DFT results

Crystal	Space group	Case	Theory	Result
CuCaNa$_{2}$F$_{6}$	P2$_{1}$/c, #14	-	r2SCAN+U	convex hull distance ΔE$_{hull}$ 55 meV per atom; mass density 3.40 g/cm^3
HfPu$_{2}$Rb$_{2}$S$_{6}$	C2/m, #12	-	DFT-HSE06	computed smallest valence-to-conduction band separation at the same k-point 2.50 eV
GaFeV	I4mm, #107	-	DFT-HSE06	computed bandgap 0.00 eV
ordered MgSe$_{0.75}$S$_{0.25}$(11$\bar{2}$0)	P$\bar{6}$m2, #187	-	r2SCAN+rVV10	E$_{surf}$ 0.80 J/m^2
TcCu$_{2}$TlCl$_{8}$	P$\bar{1}$, #2	-	r2SCAN+rVV10	effective mass of electrons at an angle of 15° to the crystallographic b axis 4.6 m0; effective electron mass at 20° to the [01$\bar{1}$] direction 8.3 m0; effective mass of electrons at an angle of 14° to the normal of the (100) plane 12 m0
Cs2MgH4	I4/mmm	+2.4% biaxial strain in the (100) plane, other dimensions held	DFT-r2SCAN	softest optical mode frequency at q = 0 (negative if unstable) 58.60 cm-1; relative permittivity ε$_{r}$ (electronic contribution, averaged over directions) 3.284; zero-frequency electronic refractive index (directional average) 1.812
CuGaSe$_{2}$(110) on top of cubic ZnS(110)	-	-	r2SCAN+rVV10	band offset VBM(CuGaSe$_{2}$) − VBM(ZnS) 1.41 eV
TaIr$_{3}$ contact to GaAs(001)	-	-	DFT-r2SCAN	areal energy density of the interface 1.12 J/m^2